DFT results

- Al₃Ga₄Sr (No. 123): r2SCAN shear modulus μ 27.7 GPa, Young's modulus (Y) 72.0 GPa, Poisson ratio 0.30, mass density 4.46 g cm⁻³, bulk modulus of elasticity 60.2 GPa, elastic anisotropy index Aᵁ 1.4
- ZnPt₃Y₂ (No. 194): r2SCAN shear modulus μ 64.1 GPa, Young's modulus (Y) 168 GPa, Poisson ratio 0.31, mass density 12.5 g cm⁻³, bulk modulus of elasticity 150 GPa, elastic anisotropy index Aᵁ 0.82
- Dion–Jacobson Nb₂LaRbO₇ (No. 123): r2SCAN shear modulus μ 31 GPa, Young's modulus (Y) 83 GPa
- V3SbTe2 (Cmcm): r²SCAN+D4 shear modulus μ 43 GPa, Young's modulus (Y) 108 GPa
- Sn₂IrY₂ (No. 12): r2SCAN shear modulus μ 44.7 GPa, Young's modulus (Y) 115 GPa, Poisson ratio 0.29, mass density 8.37 g cm⁻³, bulk modulus of elasticity 90.2 GPa, elastic anisotropy index Aᵁ 0.23
- SnCu₂TeS₂ (No. 44): r2SCAN shear modulus μ 27 GPa, Young's modulus (Y) 71 GPa
- Ta3W2Fe (P4/mmm): r2SCAN shear modulus μ 87.6 GPa, Young's modulus (Y) 234 GPa, Poisson ratio 0.34, mass density 16.6 g cm⁻³, bulk modulus of elasticity 237 GPa, elastic anisotropy index Aᵁ 0.17
- La₆Ge₂SiSe₃ (No. 12): r²SCAN+rVV10 shear modulus μ 36.3 GPa, Young's modulus (Y) 91.4 GPa, Poisson ratio 0.26, mass density 5.79 g cm⁻³, bulk modulus of elasticity 62.7 GPa, elastic anisotropy index Aᵁ 1.2